Simulation summary

formula; symmetry; functional; remark; total magnetic moment per formula unit [μB]
CoNi₃; #166; DFT-LDA; -; 3.35
W2CrO9; P4/mmm; MS2; -; 0.03
MgSc2Te4; Fd-3m; HSEsol; -; 0.00
TiGaCl₆; #146; DFT-LDA; another spin order may be lower; 1.00
CeFe₂Mg₃; #191; r²SCAN; another spin order may be lower; 1.46
CaIrSn2; Cmcm; optB86b-vdW; -; 0.00
Sr2(CN2)Cl2; C2/m; r²SCAN; -; 0.00
Cu4Mg3WO8; R-3m; HSE; -; 0.00
CoSnCl₄F₂; #2; HSEsol; another spin order may be lower; 3.00
C15 GdFe₂; #227; optB86b-vdW; -; 10.40
MnPb3O8; R-3m; vdW-DF-C09; another spin order may be lower; 2.99
Li4LuO2F3; R3m; HSE; -; 0.00
Mg₃(BO₃)(CO₃)(OH); #5; HSE; -; 0.00
Gd2Pt5Si2; P4/mmm; TM; another spin order may be lower; 14.16
MnHfO₃; #148; vdW-DF2; -; 0.00
SrFe₂In₉; #191; r²SCAN; -; 0.00